Simulation summary

We ran r2SCAN+rVV10 on SnRaK<sub>2</sub>Te<sub>4</sub> (I-42m) and found that its Sn–Te nearest-neighbor distance is 2.79 Å, its K–Te nearest-neighbor distance is 3.44 Å and its Ra–Te nearest-neighbor distance is 3.53 Å. When Pd<sub>9</sub>MnSb<sub>2</sub> (P4/mmm) is calculated with r2SCAN, the Pd–Sb nearest-neighbor distance is 2.77 Å, the Mn–Pd nearest-neighbor distance is 2.78 Å and the Pd–Pd nearest-neighbor distance is 2.78 Å. When C<sub>17</sub>H<sub>18</sub>O<sub>4</sub> (Cc) is calculated with r2SCAN+rVV10, the H–O nearest-neighbor distance is 0.97 Å, the C–H nearest-neighbor distance is 1.08 Å, the C–C nearest-neighbor distance is 1.35 Å and the C–O nearest-neighbor distance is 1.35 Å. We ran r2SCAN+rVV10 on K<sub>2</sub>SnS<sub>3</sub> (potassium trithiostannate) (P-1) and found that its Sn–S nearest-neighbor distance is 2.34 Å and its K–S nearest-neighbor distance is 3.12 Å. We ran r2SCAN+rVV10 on OsY<sub>6</sub>Br<sub>10</sub> (P-1) and found that its Y–Os nearest-neighbor distance is 2.53 Å and its Y–Br nearest-neighbor distance is 2.76 Å. We ran r2SCAN on Sr<sub>2</sub>Ge<sub>2</sub>Si (C2/m) and found that its Ge–Si nearest-neighbor distance is 2.46 Å, its Ge–Ge nearest-neighbor distance is 2.50 Å, its Sr–Ge nearest-neighbor distance is 3.08 Å and its Sr–Si nearest-neighbor distance is 3.12 Å. When PtCsF<sub>6</sub> (R-3m) is calculated with r2SCAN, the Pt–F nearest-neighbor distance is 1.90 Å and the Cs–F nearest-neighbor distance is 3.24 Å. When Cu<sub>2</sub>NiFe (P4mm) is calculated with r2SCAN, the Fe–Ni nearest-neighbor distance is 2.48 Å, the Ni–Cu nearest-neighbor distance is 2.50 Å and the Cu–Cu nearest-neighbor distance is 2.53 Å. When CeCoGa5 (P4/mmm, tetragonal) is calculated with r2SCAN, the Co–Ga nearest-neighbor distance is 2.48 Å and the Ce–Ga nearest-neighbor distance is 3.01 Å. When Ba2SnBi4 (I4/mmm) is calculated with r2SCAN+rVV10, the Ba–Sn nearest-neighbor distance is 3.45 Å and the Bi–Bi nearest-neighbor distance is 3.45 Å. When InNi<sub>2</sub>Ba (Pmma) is calculated with r2SCAN, the Ni–Ni nearest-neighbor distance is 2.51 Å, the Ni–In nearest-neighbor distance is 2.58 Å and the Ba–Ni nearest-neighbor distance is 2.93 Å. When Ba<sub>4</sub>As<sub>2</sub>IBr (P2/m) is calculated with r2SCAN+rVV10, the Ba–As nearest-neighbor distance is 3.23 Å, the Ba–Br nearest-neighbor distance is 3.58 Å and the Ba–I nearest-neighbor distance is 3.61 Å.